First-principles data

## ZrSnO4 (I-4m2)
r²SCAN results
elastic constant (C11): 321 GPa
elastic constant (C12): 98.6 GPa
elastic constant (C13): 137 GPa
elastic constant (C33): 230 GPa
elastic constant (C44): 25.9 GPa
elastic constant (C66): 37.2 GPa

## Ba7Ge6 (Pnma, orthorhombic)
r²SCAN results
elastic constant (C44): 22.7 GPa
elastic constant (C55): 20.3 GPa
elastic constant (C66): 19.7 GPa